{"formula": "Ga2Ni9Co", "sg": "#123", "xc": "DFT-r2SCAN", "bulk modulus K [GPa]": 208}
{"formula": "InBiCs2Br6", "sg": "#14", "xc": "r2SCAN+rVV10", "energy above the ground-state hull [meV/atom]": 66, "cohesive energy [eV/atom]": 2.91, "density ρ [g/cm3]": 4.52, "formation energy per atom including spin-orbit coupling [eV/atom]": -1.307}
{"formula": "cubic LuMg(100)/orthorhombic InI(010) interface", "xc": "r2SCAN+rVV10", "minimum distance across the interface d_min [Å]": 2.88, "interface dipole barrier [eV]": -0.15}
{"formula": "MoTiCN", "sg": "#25", "xc": "DFT-HSE06", "calculated electronic band gap [eV]": 0.00}
{"formula": "Na3BiHg2O6", "sg": "C2/m", "xc": "DFT-r2SCAN", "b-axis hole effective mass [mₑ]": 1.4, "effective mass of holes at 8° to the bc-plane normal [mₑ]": 7.0, "hole effective mass mh* at 8° from [001] [mₑ]": 12}
{"formula": "Cu2RhZr3", "sg": "#123", "xc": "DFT-r2SCAN", "average volume per atom [Å^3/atom]": 17.4}
{"formula": "CuPt6Sb", "sg": "#139", "xc": "DFT-PBEsol", "average volume per atom [Å^3/atom]": 15.3}
{"formula": "face-centered cubic Ta", "xc": "CHGNet 0.3.0 (machine-learned potential)", "remark": "doubtful: the cell is unstable against strain in DFT", "C11 [GPa]": 110.5, "C12 [GPa]": 141.7, "C44 [GPa]": 34.03}